Simulation summary

We ran r²SCAN on CaO2 [No. 15] and found that its mean Bader charge (Ca) is 1.60 e and its mean Bader charge (O) is -0.80 e.

When La2Rh3PtIn2 [No. 156] is calculated with r²SCAN, the electrons per atom (filled shells, Pt 5d) is 9.0, the band centre from the Fermi level (filled shells, Pt 5d) is -3.12 eV, the electrons per atom (filled shells, In 5s) is 1.2, the band centre from the Fermi level (filled shells, In 5s) is -6.07 eV, the electrons per atom (filled shells, In 5p) is 1.9 and the band centre from the Fermi level (filled shells, In 5p) is -2.91 eV.